The Va(Lu)⁰ defect in orthorhombic LuO3V (Pnma) (Lu-rich limit) was studied in r2SCAN+U, where its change of net moment equals -3 μB. Within r2SCAN+U, a neutral O vacancy in Fe2V4O13 (P21/c) (site 4e at 0.14 0.14 0.41, O-rich) is found to have a change of net moment of 2 μB. The Va(Ge)⁰ defect in monoclinic Ag2GeHgS4 (Pc) (Ge-rich limit) was studied in r2SCAN, where its change of net moment equals 0.0 μB. A neutral O vacancy in Ti8O15 (P-1) (site 2i at 0.43 0.65 0.52, O-rich) was studied in r2SCAN+U, where its change of net moment equals 2 μB. The Va(Sn)⁰ defect in LN-type O3SnZn (Sn-rich limit) was studied in r2SCAN, where its change of net moment equals 0.0 μB. Within r2SCAN+U, a neutral V vacancy in VSb2O5 (Pnma) (V-rich) is found to have a change of net moment of 1 μB. The Va(Ti)⁰ defect in Magnéli phase O11Ti6 (2i site at (0.18, 0.3, 0.07), Ti-rich conditions) was studied in r2SCAN+U (remark: Another defect let the crystal relax to a form that is 1 meV per atom lower, so the crystal is unstable at 0 K), where its change of net moment equals 2 μB. The Va(Zn)⁰ defect in triclinic BiO6VZn2 (P-1) (2i site at (0.28, 0.39, 0.67), Zn-rich conditions) was studied in r2SCAN, where its change of net moment equals 0.0 μB. Within r2SCAN, the Va(Ti)⁰ defect in tetragonal ordered Ba0.25Sr0.75TiO3 (P4/mmm) (Wyckoff position 2h (0.5, 0.5, 0.13), in the Ti-rich limit) is found to have a change of net moment of 0.0 μB. The Va(Mg)⁰ defect in orthorhombic Mg3O4V (Cmmm) (Wyckoff 4f, x = 0.25, y = 0.25, z = 0.5, magnesium-rich growth conditions) was studied in r2SCAN+U, where its change of net moment equals 2 μB. The Va(Hf)⁰ defect in rhombohedral Ba4HfO6 (R-3c) (Hf-rich limit) was studied in r2SCAN, where its change of net moment equals 0.0 μB. Within r2SCAN, a neutral S vacancy in Cd2OS (I-42d) (S-rich) is found to have a change of net moment of 0.0 μB.